Compound  Space group  Functional  Remark  Enthalpy of mixing ΔH_mix from the Fm-3m end members LiCl and LiBr [meV atom⁻¹]
Li2BrCl  P4/mmm  TPSS  doubtful: it includes the strain energy of another functional's geometry  15.84